Calculated properties

Os7Sc4Ge6 (space group #229) by r²SCAN -> conventional cell volume (34 atoms) 537.9 Å³
Ag5Pd5Mg2 (space group #12) by r²SCAN -> unit-cell volume (24 atoms) 386.6 Å³
KCsBr2 (space group #166) by HSE06 -> unit cell volume (hexagonal axes, 12 atoms) 516.1 Å³
Ni4DyB4 (space group #137) by PBE -> unit-cell volume (18 atoms) 179.5 Å³
alpha-Sn (space group #227) by PBEsol -> unit cell volume 280.6 Å³, number of atoms in the cell 8, volume per atom 35.08 Å³
PtCoIr2Si2 (space group #156) by PET-OMat-S (machine-learned potential) -> cell volume (Z = 2) 162.3 Å³
Fe4Mn (space group #69) by r²SCAN -> volume of the conventional unit cell (Z = 4) 242.0 Å³
L21 SnCo2Mn by r²SCAN -> cell volume 210.8 Å³, number of formula units Z 4
PdSeS (space group #14) by PBEsol -> unit-cell volume (12 atoms) 233.3 Å³
V8BaO21 (space group #2) by HSE06 -> cell volume V 799.8 Å³, number of formula units Z 2
V2LiNaO6 (space group #5) by r²SCAN -> unit-cell volume 516.8 Å³, number of atoms in the cell 40
Ba2Sr2SbBr5 (space group Immm) by PET-OMat-S+D3(BJ) (machine-learned potential) -> unit cell volume 761.5 Å³, number of formula units Z 2
WHfO5 (space group #107) by LDA -> conventional cell volume 261.5 Å³, number of atoms in the cell 14
FeIr3 (space group P63/mmc) by PET-OMat-S (machine-learned potential) (remark: not the ground state) -> cell volume 111.0 Å³, number of formula units Z 2
Mg4ZnCd3In4 (space group P-43m) by PBEsol -> unit-cell volume 284.8 Å³, number of formula units Z 1
rhombohedral NbLiO3 (space group #161) by PBEsol -> cell volume V (hexagonal axes) 315.2 Å³, number of formula units Z 6
Zr8NO2 (space group #164) by r²SCAN -> conventional cell volume (11 atoms) 204.3 Å³
PbBa2Sb2 (space group #36) by LDA -> unit cell volume (20 atoms) 736.4 Å³, volume per atom 36.82 Å³
SnPt2Ca2 (space group #15) by r²SCAN+rVV10 -> unit cell volume 445.4 Å³, number of atoms in the cell 20
PdGeF6 (space group Fm-3m) by HSE06 -> unit-cell volume (32 atoms) 499.5 Å³
Sc2O2S (space group #194) by PET-OMat-S+D3(BJ) (machine-learned potential) -> unit-cell volume (10 atoms) 134.0 Å³, volume per atom 13.40 Å³
Y3MgCu4 (space group R-3m) by r²SCAN -> unit cell volume (hexagonal axes) 468.7 Å³, number of formula units Z 3
CrInRbF4 (space group #8) by r²SCAN+U -> volume of the unit cell (14 atoms) 281.3 Å³, volume per atom 20.09 Å³
Y5Si3 (space group P63/mcm) by r²SCAN -> unit cell volume (Z = 2) 396.2 Å³, volume per atom 24.76 Å³
Al2Si2SO5 (space group #8) by vdW-DF3-opt1 -> unit cell volume (20 atoms) 237.2 Å³
CoPtAl2 (space group P4/mmm) by PBE -> unit cell volume (4 atoms) 53.16 Å³
Co6RhNi (space group Pmm2) by MACE-MPA-0 (machine-learned potential) -> volume of the conventional unit cell 91.55 Å³, number of formula units Z 1, volume per atom 11.44 Å³
RhRaNaF6 (space group #149) by r²SCAN -> conventional cell volume 156.3 Å³, number of formula units Z 1
Ni3AgAs3 (space group P21/m) by r²SCAN+rVV10 -> unit cell volume 1021 Å³, number of formula units Z 10
M-TaYO4 (space group #15) by HSE06 -> unit cell volume (Z = 4) 293.2 Å³
BiGeTe3 (space group R-3) by HSE06+D3 -> volume of the conventional unit cell (hexagonal axes) 939.6 Å³, number of atoms in the cell 30, volume per atom 31.32 Å³
GaNaSi2O6 (space group #15) by PBE -> unit cell volume 436.1 Å³, number of formula units Z 4, volume per atom 10.90 Å³